Simulation summary

When BaIn2O4 [Fd-3m] is calculated with MS-B86bl, the unit cell volume (Z = 8) is 921.5 Å³ and the volume per atom is 16.46 Å³. We ran PET-OMat-S (machine-learned potential) on ZrN (zirconium mononitride) [F-43m, #216] and found that its unit cell volume (8 atoms) is 122.9 Å³.